DFT results

Zn$_{x}$Mg$_{1-x}$S (x = 0.625)–aluminum phosphide heterointerface grown on AlP(110) by HSE06 + spin-orbit coupling → barrier height for holes going from Zn$_{0.625}$Mg$_{0.375}$S to AlP -1.083 eV, calculated bandgap of Zn$_{0.625}$Mg$_{0.375}$S 3.700 eV, calculated bandgap of AlP 2.250 eV
Al$_{x}$Ga$_{1-x}$N (x = 0.5)–In$_{0.1875}$Al$_{0.75}$Ga$_{0.0625}$N heterointerface grown on GaN(0001) by HSE06 + spin-orbit coupling (remark: this method failed a lab check: barrier for holes) → barrier height for holes going from Al$_{0.5}$Ga$_{0.5}$N to In$_{0.1875}$Al$_{0.75}$Ga$_{0.0625}$N 0.046 eV
β-(In$_{x}$Ga$_{1-x}$)$_{2}$O$_{3}$ (x = 0.125)–β-Al$_{0.25}$In$_{0.5}$Ga$_{1.25}$O$_{3}$ heterointerface grown on β-In$_{0.25}$Ga$_{1.75}$O$_{3}$(001) by a dielectric-dependent hybrid + spin-orbit coupling (remark: this method failed a lab check: barrier for holes) → barrier height for holes going from β-In$_{0.25}$Ga$_{1.75}$O$_{3}$ to β-Al$_{0.25}$In$_{0.5}$Ga$_{1.25}$O$_{3}$ -0.137 eV
Al$_{0.75}$Ga$_{0.25}$P$_{0.75}$Sb$_{0.25}$–gallium arsenide heterointerface grown on GaAs(001) by HSE06 + spin-orbit coupling → barrier height for holes going from Al$_{0.75}$Ga$_{0.25}$P$_{0.75}$Sb$_{0.25}$ to GaAs -0.247 eV, calculated bandgap of Al$_{0.75}$Ga$_{0.25}$P$_{0.75}$Sb$_{0.25}$ 1.529 eV, calculated bandgap of GaAs 1.304 eV
β-Al$_{x}$In$_{1-x}$GaO$_{3}$ (x = 0.75)–β-AlGaO$_{3}$ heterointerface grown on β-AlGaO$_{3}$(010) by a dielectric-dependent hybrid + spin-orbit coupling (remark: this method failed a lab check: barrier for holes) → barrier height for holes going from β-Al$_{0.75}$In$_{0.25}$GaO$_{3}$ to β-AlGaO$_{3}$ 0.087 eV
β-(Al$_{x}$Ga$_{1-x}$)$_{2}$O$_{3}$ (x = 0.125)–β-(Al$_{x}$Ga$_{1-x}$)$_{2}$O$_{3}$ (x = 0.75) heterointerface grown on β-Al$_{1.25}$Ga$_{0.75}$O$_{3}$(−201) by a dielectric-dependent hybrid + spin-orbit coupling (remark: this method failed a lab check: barrier for holes) → barrier height for holes going from β-Al$_{0.25}$Ga$_{1.75}$O$_{3}$ to β-Al$_{1.5}$Ga$_{0.5}$O$_{3}$ 0.381 eV
zinc oxide–Cd$_{x}$Zn$_{1-x}$O (x = 0.1875) heterointerface grown on ZnO(10−10) by HSE06 + spin-orbit coupling (remark: this method failed a lab check: barrier for holes) → barrier height for holes going from ZnO to Cd$_{0.1875}$Zn$_{0.8125}$O -0.0906 eV
silver tantalate–calcium hafnate heterointerface grown on SrTiO$_{3}$(001) by a dielectric-dependent hybrid + spin-orbit coupling → barrier height for holes going from AgTaO$_{3}$ to CaHfO$_{3}$ 0.887 eV, calculated bandgap of AgTaO$_{3}$ 3.285 eV, calculated bandgap of CaHfO$_{3}$ 6.712 eV